{"compound": "tetragonal Ca₂Pd₃CuSi₄", "space_group": "#115", "method": "r²SCAN", "R at λ = 450 nm [%]": 53, "R at λ = 550 nm [%]": 66, "R at λ = 633 nm [%]": 70, "R at λ = 650 nm [%]": 70}
{"compound": "monoclinic Pd₂PtTe₆", "space_group": "#12", "method": "r2SCAN+rVV10", "R at λ = 450 nm [%]": 57, "R at λ = 550 nm [%]": 55, "R at λ = 633 nm [%]": 56, "R at λ = 650 nm [%]": 56}
{"compound": "rhombohedral Ag₃Sc₃SnSe₈", "space_group": "#166", "method": "r²SCAN", "R at λ = 450 nm [%]": 33, "R at λ = 550 nm [%]": 32, "R at λ = 633 nm [%]": 32, "R at λ = 650 nm [%]": 32}
{"compound": "orthorhombic In₅GaSn", "space_group": "#74", "method": "r²SCAN", "R at λ = 450 nm [%]": 88, "R at λ = 550 nm [%]": 89, "R at λ = 633 nm [%]": 89, "R at λ = 650 nm [%]": 89}
{"compound": "orthorhombic HfAgIn", "space_group": "#63", "method": "r²SCAN", "R at λ = 450 nm [%]": 56, "R at λ = 550 nm [%]": 54, "R at λ = 633 nm [%]": 53, "R at λ = 650 nm [%]": 53}
{"compound": "Mg3Pt4In4", "space_group": "Immm", "method": "r²SCAN", "R at λ = 450 nm [%]": 63, "R at λ = 550 nm [%]": 65, "R at λ = 633 nm [%]": 71, "R at λ = 650 nm [%]": 72}
{"compound": "Y6Ag5", "space_group": "Immm", "method": "r²SCAN", "R at λ = 450 nm [%]": 36, "R at λ = 550 nm [%]": 47, "R at λ = 633 nm [%]": 54, "R at λ = 650 nm [%]": 55}
{"compound": "Nb3P", "space_group": "I-4", "method": "r²SCAN", "R at λ = 450 nm [%]": 55, "R at λ = 550 nm [%]": 57, "R at λ = 633 nm [%]": 59, "R at λ = 650 nm [%]": 59}
{"compound": "tetragonal Pd₁₅Cu₄In", "space_group": "#123", "method": "r²SCAN", "R at λ = 450 nm [%]": 63, "R at λ = 550 nm [%]": 66, "R at λ = 633 nm [%]": 67, "R at λ = 650 nm [%]": 68}
{"compound": "Sr3Ag7Ga2", "space_group": "R-3m", "method": "r²SCAN", "R at λ = 450 nm [%]": 69, "R at λ = 550 nm [%]": 74, "R at λ = 633 nm [%]": 77, "R at λ = 650 nm [%]": 77}
{"compound": "LaRhSbO", "space_group": "P4/nmm", "method": "r²SCAN", "R at λ = 450 nm [%]": 34, "R at λ = 550 nm [%]": 41, "R at λ = 633 nm [%]": 41, "R at λ = 650 nm [%]": 40}
{"compound": "hexagonal LaPt₄Al₆", "space_group": "#187", "method": "r²SCAN", "R at λ = 450 nm [%]": 47, "R at λ = 550 nm [%]": 54, "R at λ = 633 nm [%]": 58, "R at λ = 650 nm [%]": 59}
{"compound": "trigonal SrNbTeO₆", "space_group": "#163", "method": "r²SCAN", "R at λ = 450 nm [%]": 7, "R at λ = 550 nm [%]": 24, "R at λ = 633 nm [%]": 33, "R at λ = 650 nm [%]": 32}
{"compound": "Rh6IrCu", "space_group": "P4/mmm", "method": "r²SCAN", "R at λ = 450 nm [%]": 75, "R at λ = 550 nm [%]": 79, "R at λ = 633 nm [%]": 81, "R at λ = 650 nm [%]": 81}
{"compound": "tetragonal CoAl₅", "space_group": "#140", "method": "r²SCAN", "R at λ = 450 nm [%]": 61, "R at λ = 550 nm [%]": 56, "R at λ = 633 nm [%]": 58, "R at λ = 650 nm [%]": 59}
{"compound": "NbNi6Al", "space_group": "P-6m2", "method": "r²SCAN", "R at λ = 450 nm [%]": 60, "R at λ = 550 nm [%]": 61, "R at λ = 633 nm [%]": 64, "R at λ = 650 nm [%]": 64}